Computed values

formula & space group & theory & remark & result \\
\hline
orthorhombic SrFe$_2$O$_3$ & Cmmm, #65 & GGA-PBEsol & another spin order may be lower & net magnetic moment 5.68 μB/formula unit \\
1T-hafnium ditelluride & - & r²SCAN+D4 & - & total magnetic moment 0.00 μB per formula unit \\
tetragonal Sc$_3$MgSi & P4/nmm, #129 & r2SCAN meta-GGA & the magnetic order is undecided & net magnetic moment 0.41 μB/formula unit \\
trigonal Co$_7$Ge$_2$Si$_2$ & P3m1, #156 & optB88-vdW & another spin order may be lower & total magnetic moment 1.41 μB per formula unit \\